Crystal  Symmetry  Theory  Result
CsPbI3  Cmcm  r²SCAN  unit cell volume 940.4 Å³; number of atoms in the cell 20
AgFeZn4  P4/mmm, tetragonal  r²SCAN  cell volume V (6 atoms) 84.48 Å³